Computed values

Ca2IrPdN (No. 123)
functional: HSE06
calculated band gap with spin-orbit coupling: 0.00 eV

NaPtCd2 (No. 225)
functional: r2SCAN
calculated band gap with spin-orbit coupling: 0.00 eV

Sc0.75Y0.25VO4 (I41/amd), random alloy
functional: HSE06
calculated band gap with spin-orbit coupling: 4.22 eV
calculated gap bowing: 0.16 eV

Ag6TaVSe8 (No. 115)
functional: HSE06
calculated band gap with spin-orbit coupling: 1.64 eV

Sc2Te2.688S0.312 (Fddd), random alloy
functional: HSE06
calculated band gap with spin-orbit coupling: 0.38 eV
calculated gap bowing: 0.84 eV
bowing with spin-orbit coupling: 0.90 eV

In2Bi3 (No. 1)
functional: HSE06
calculated band gap with spin-orbit coupling: 0.00 eV

AmPt6B2 (No. 191)
functional: r2SCAN
calculated band gap with spin-orbit coupling: 0.00 eV

MgIn4SnS8 (No. 160)
functional: HSE06
calculated band gap with spin-orbit coupling: 0.00 eV

Ta2CoSi2 (C2/m)
functional: r2SCAN
calculated band gap with spin-orbit coupling: 0.00 eV

RbPaSe2 (No. 166)
functional: r2SCAN+rVV10
calculated band gap with spin-orbit coupling: 0.00 eV

CaSn2Sb2 (No. 166)
functional: r2SCAN+rVV10
calculated band gap with spin-orbit coupling: 0.00 eV

Ta2NbTe2S4 (P3m1)
functional: r2SCAN+rVV10
calculated band gap with spin-orbit coupling: 0.00 eV